First-principles data

Ag3 Cu1 Mg4 Sb4 in P4̄3m, no. 215 | r²SCAN | volume of the conventional unit cell: 266.4 Å³ | number of atoms in the cell: 12
Al3 Ga1 Pt4 in P4/mmm, no. 123 | MS1 | volume of the conventional unit cell: 114.4 Å³ | number of atoms in the cell: 8
Ag6 Ca3 Ga5 in Pmmn, no. 59 | r²SCAN | volume of the conventional unit cell (Z = 2): 560.3 Å³ | volume per atom: 20.01 Å³
Bi4 La5 Sb1 in Immm, no. 71 | r²SCAN | volume of the conventional unit cell (Z = 2): 731.2 Å³
Bi3SbTe6 in R3m | PET-MAD-S 1.6+D3(BJ) (machine-learned potential) | volume of the conventional unit cell (hexagonal axes, 30 atoms): 1033 Å³
Ge1 Se4 Sn2 in C2/m, no. 12 | PET-OMAD-S (machine-learned potential) | volume of the conventional unit cell: 352.7 Å³ | number of atoms in the cell: 14
Cs3Zr7BCl20 in R-3c | r2SCAN+rVV10 | volume of the conventional unit cell (hexagonal axes): 4816 Å³ | number of atoms in the cell: 186
stage-2 LiC₁₂ | GFN1-xTB (tight binding) | volume of the conventional unit cell (Z = 1): 110.8 Å³ | volume per atom: 8.521 Å³
CuNiZn2 in P4/mmm | vdW-DF-cx | volume of the conventional unit cell: 48.16 Å³ | number of formula units Z: 1
Ga2 Mg1 Sc4 Zn1 in P4/mmm, no. 123 | PET-OMat-S (machine-learned potential) | volume of the conventional unit cell (8 atoms): 156.8 Å³
Ca1 Mg1 N2 Rh2 in Fmmm, no. 69 | PET-MAD-S 1.6 (machine-learned potential) | volume of the conventional unit cell (Z = 8): 688.3 Å³
N3 Y1 Zr2 in P3̄m1, no. 164 | GGA-PBEsol | volume of the conventional unit cell: 74.88 Å³ | number of atoms in the cell: 6 | volume per atom: 12.48 Å³
thallium arsenic selenide (Tl₃AsSe₃) in R3m, no. 160 | r2SCAN+rVV10 | volume of the conventional unit cell (hexagonal axes, 21 atoms): 604.0 Å³
Au1 Tc1 Zn2 in P4/mmm, no. 123 | r²SCAN | volume of the conventional unit cell (Z = 1): 59.12 Å³
hexagonal gallium(III) nitride | SevenNet-0+D3(BJ) (machine-learned potential) | volume of the conventional unit cell (Z = 2): 46.09 Å³
Al1 N5 Ti3 in I4₁/amd, no. 141 | r²SCAN | volume of the conventional unit cell: 1475 Å³ | number of atoms in the cell: 144 | volume per atom: 10.24 Å³
Ir3 Nd5 in P4/ncc, no. 130 | r²SCAN | volume of the conventional unit cell: 827.2 Å³ | number of atoms in the cell: 32
CaF2·5H2O in P1 | r²SCAN | volume of the conventional unit cell (18 atoms): 162.5 Å³ | volume per atom: 9.030 Å³
Co2 Cu1 In6 Pd3 in R3̄, no. 148 | HSE | volume of the conventional unit cell (hexagonal axes, 36 atoms): 681.9 Å³
CuIn2Sn2 in Fmm2 | vdW-DF | volume of the conventional unit cell (Z = 4): 533.1 Å³
Cd2 Cu1 In1 Se4 in I4̄2m, no. 121 | HSE | volume of the conventional unit cell (Z = 2): 430.5 Å³
Li2 Mg1 Pb1 in F4̄3m, no. 216 | r²SCAN | volume of the conventional unit cell (Z = 4): 323.7 Å³
Ba2 Cd2 Cu2 S5 in C2/m, no. 12 | PBEsol+D3(BJ) | volume of the conventional unit cell (22 atoms): 462.3 Å³ | volume per atom: 21.01 Å³
Hg1 O3 Zn2 in P3m1, no. 156 | MACE-MPA-0 (machine-learned potential) | volume of the conventional unit cell: 85.06 Å³ | number of atoms in the cell: 6 | volume per atom: 14.18 Å³
K3 Na1 Te6 Th2 in C2/m, no. 12 | r2SCAN+rVV10 | volume of the conventional unit cell (24 atoms): 894.7 Å³ | volume per atom: 37.28 Å³
Ca2BC2N2(CN) in P1 | r²SCAN | volume of the conventional unit cell: 288.2 Å³ | number of formula units Z: 2 | volume per atom: 16.01 Å³
C2H6N10S2 in P-1 | r2SCAN+D3(BJ) | volume of the conventional unit cell (20 atoms): 208.6 Å³
Cd3 Mg1 Se2 Te2 in P3m1, no. 156 | r²SCAN | volume of the conventional unit cell: 253.0 Å³ | number of atoms in the cell: 8
Cd8 Nb1 Ti1 in P4/m, no. 83 | r²SCAN (remark: doubtful) | volume of the conventional unit cell (Z = 1): 206.7 Å³
zinc aluminate spinel in Fd3̄m, no. 227 | r2SCAN0 | volume of the conventional unit cell (56 atoms): 518.0 Å³ | volume per atom: 9.250 Å³
Mg1 Na6 O4 in P6₃mc, no. 186 | r²SCAN | volume of the conventional unit cell: 287.1 Å³ | number of formula units Z: 2 | volume per atom: 13.05 Å³
Cs2Na3LiSbAs in Pm | PBEsol+D3 | volume of the conventional unit cell (8 atoms): 259.0 Å³ | volume per atom: 32.37 Å³